Calculated properties

orthorhombic AlW (space group Cmme, No. 67)
functional: r²SCAN
cell volume: 125.1 Å³
number of formula units Z: 4
volume per atom: 15.64 Å³

orthorhombic Ti$_3$HfO$_8$ (space group C222, No. 21)
functional: PBEsol
cell volume: 288.9 Å³
number of atoms in the cell: 24

chalcopyrite ZnGeAs$_2$
functional: PBEsol+D3(BJ)
cell volume: 348.2 Å³
number of atoms in the cell: 16

CaMg6Y (space group P-6m2)
functional: r²SCAN
cell volume: 207.3 Å³
number of atoms in the cell: 8